Calculated properties

Na12HfO6 (R-3, No. 148) / r²SCAN / difference in %R between polarizations (λ = 633 nm) 3 points / mean imaginary relative permittivity ε″ due to interband transitions in the 800–2500 nm range 6.9 / average 700–1350 nm optical absorption per particle volume for a small spherical nanoparticle in water 21.6 μm² per μm³ / average 400–700 nm optical absorption per particle volume for a small spherical nanoparticle in water 25.1 μm² per μm³